Simulation summary

TiICl3 [P21/m]
functional: r2SCAN+rVV10
formation energy relative to the convex hull: 23 meV per atom
cohesive energy: 3.67 eV atom⁻¹
ρ: 2.80 g cm⁻³
formation enthalpy with spin-orbit coupling: -1.608 eV atom⁻¹

Cs3Ru2Cl9 [P63/mmc]
functional: r2SCAN+rVV10
formation energy relative to the convex hull: 0.0 meV per atom
cohesive energy: 3.54 eV atom⁻¹
ρ: 3.95 g cm⁻³

Rb2CaUS4 [P2/m]
functional: r2SCAN+rVV10
formation energy relative to the convex hull: 0.0 meV per atom
cohesive energy: 4.68 eV atom⁻¹
ρ: 4.31 g cm⁻³

Cs2PbSn2S4 [C2/m]
functional: r2SCAN+rVV10
formation energy relative to the convex hull: 38 meV per atom
cohesive energy: 3.54 eV atom⁻¹
ρ: 4.97 g cm⁻³
formation enthalpy with spin-orbit coupling: -0.858 eV atom⁻¹

KTlH2Cl4 [I422]
functional: r²SCAN
formation energy relative to the convex hull: 1 meV per atom
cohesive energy: 2.77 eV atom⁻¹
ρ: 3.33 g cm⁻³
formation enthalpy with spin-orbit coupling: -1.145 eV atom⁻¹

Cs2CeBi2Se6 [C2/m]
functional: r2SCAN+rVV10
formation energy relative to the convex hull: 17 meV per atom
cohesive energy: 3.65 eV atom⁻¹
ρ: 5.47 g cm⁻³
formation enthalpy with spin-orbit coupling: -1.127 eV atom⁻¹

CrAsTe [P213]
functional: r²SCAN
formation energy relative to the convex hull: 5 meV per atom
cohesive energy: 3.22 eV atom⁻¹
ρ: 6.48 g cm⁻³
formation enthalpy with spin-orbit coupling: -0.337 eV atom⁻¹

VAsO4 [Pnna]
functional: r²SCAN
formation energy relative to the convex hull: 45 meV per atom
cohesive energy: 5.08 eV atom⁻¹
ρ: 4.40 g cm⁻³

C13H8AuN3S2 [C2]
functional: r2SCAN+rVV10
formation energy relative to the convex hull: 286 meV per atom
cohesive energy: 5.18 eV atom⁻¹
ρ: 2.42 g cm⁻³
formation enthalpy with spin-orbit coupling: 0.120 eV atom⁻¹

C28H28Cu2I2N6S2 [P-1]
functional: r2SCAN+rVV10
formation energy relative to the convex hull: 207 meV per atom
cohesive energy: 4.84 eV atom⁻¹
ρ: 2.00 g cm⁻³
formation enthalpy with spin-orbit coupling: -0.023 eV atom⁻¹

FeBO3 [Pnma]
functional: r2SCAN+U
formation energy relative to the convex hull: 38 meV per atom
ρ: 4.10 g cm⁻³
experimental value: FeBO3 (trigonal, R-3c): density = 4.28 g/cm³ (298 K, X-ray density)

CsRb2Tl3Cl6 [C2/m]
functional: r2SCAN+rVV10
formation energy relative to the convex hull: 34 meV per atom
cohesive energy: 3.17 eV atom⁻¹
ρ: 4.52 g cm⁻³
formation enthalpy with spin-orbit coupling: -1.679 eV atom⁻¹

C20H14F4I2N4O2 [P-1]
functional: r2SCAN+rVV10
formation energy relative to the convex hull: 325 meV per atom
cohesive energy: 4.99 eV atom⁻¹
ρ: 2.14 g cm⁻³
formation enthalpy with spin-orbit coupling: -0.243 eV atom⁻¹

Re2O3(PO4)2 [Pnma]
functional: r²SCAN
formation energy relative to the convex hull: 0.0 meV per atom
cohesive energy: 5.52 eV atom⁻¹
ρ: 5.25 g cm⁻³
formation enthalpy with spin-orbit coupling: -1.969 eV atom⁻¹

C17H15NO [P-1]
functional: r2SCAN+rVV10
formation energy relative to the convex hull: 156 meV per atom
cohesive energy: 5.19 eV atom⁻¹
ρ: 1.36 g cm⁻³

CsUF6 [R-3]
functional: r2SCAN+U
formation energy relative to the convex hull: 0.0 meV per atom
ρ: 5.23 g cm⁻³

C18H22Br4Hg2S2 [P-1]
functional: r2SCAN+rVV10
formation energy relative to the convex hull: 86 meV per atom
cohesive energy: 4.37 eV atom⁻¹
ρ: 2.93 g cm⁻³
formation enthalpy with spin-orbit coupling: -0.129 eV atom⁻¹

RbAlMo2O8 [P-3m1]
functional: r²SCAN
formation energy relative to the convex hull: 0.0 meV per atom
cohesive energy: 5.64 eV atom⁻¹
ρ: 3.58 g cm⁻³

Fr3Am(PO4)2 [P-3m1]
functional: r²SCAN
formation energy relative to the convex hull: 0.0 meV per atom
ρ: 6.85 g cm⁻³
formation enthalpy with spin-orbit coupling: -2.616 eV atom⁻¹

K3V5O14 [P31m]
functional: r²SCAN
formation energy relative to the convex hull: 0.0 meV per atom
cohesive energy: 5.53 eV atom⁻¹
ρ: 3.02 g cm⁻³

BiAt [C2/m]
functional: r2SCAN+rVV10
formation energy relative to the convex hull: 13 meV per atom
ρ: 8.25 g cm⁻³
formation enthalpy with spin-orbit coupling: -0.151 eV atom⁻¹
total DOS at the Fermi energy calculated with SOC: 0.016 per eV per atom

Ba3MoO6 [C2/m]
functional: r²SCAN
formation energy relative to the convex hull: 26 meV per atom
cohesive energy: 5.66 eV atom⁻¹
ρ: 5.95 g cm⁻³

C36H34N2NiO6 [P-1]
functional: r2SCAN+rVV10
formation energy relative to the convex hull: 165 meV per atom
cohesive energy: 5.10 eV atom⁻¹
ρ: 1.45 g cm⁻³

CaPu2B10O19 [C2]
functional: r²SCAN
formation energy relative to the convex hull: 0.0 meV per atom
cohesive energy: 6.74 eV atom⁻¹
ρ: 4.83 g cm⁻³
formation enthalpy with spin-orbit coupling: -2.847 eV atom⁻¹

(H3O)NO3 [Pna21]
functional: r2SCAN+rVV10
formation energy relative to the convex hull: 0.0 meV per atom
cohesive energy: 3.64 eV atom⁻¹
ρ: 1.94 g cm⁻³
experimental value: density = 1.764 g/cm³ (solid, 194 K)

La2AlCrO6 [C2/m]
functional: r2SCAN+U
formation energy relative to the convex hull: 5 meV per atom
ρ: 6.63 g cm⁻³

BiCdFeO4 [Cmcm]
functional: r2SCAN+U
formation energy relative to the convex hull: 107 meV per atom
ρ: 7.09 g cm⁻³
formation enthalpy with spin-orbit coupling: -1.301 eV atom⁻¹

RaSrCuO3 [C2/m]
functional: r2SCAN+U
formation energy relative to the convex hull: 15 meV per atom
ρ: 7.18 g cm⁻³
formation enthalpy with spin-orbit coupling: -2.214 eV atom⁻¹

BiMoO4Cl [C2/m]
functional: r²SCAN
formation energy relative to the convex hull: 8 meV per atom
cohesive energy: 4.72 eV atom⁻¹
ρ: 5.10 g cm⁻³
formation enthalpy with spin-orbit coupling: -1.704 eV atom⁻¹

KNa2LiRh2O6 [C2/m]
functional: r²SCAN
formation energy relative to the convex hull: 32 meV per atom
cohesive energy: 4.11 eV atom⁻¹
ρ: 4.83 g cm⁻³

Na3In3VCl8 [R-3m]
functional: r2SCAN+U+rVV10
formation energy relative to the convex hull: 54 meV per atom
ρ: 3.10 g cm⁻³

K2Ti(BO3)2 [R-3m]
functional: r²SCAN
formation energy relative to the convex hull: 3 meV per atom
cohesive energy: 5.97 eV atom⁻¹
ρ: 3.11 g cm⁻³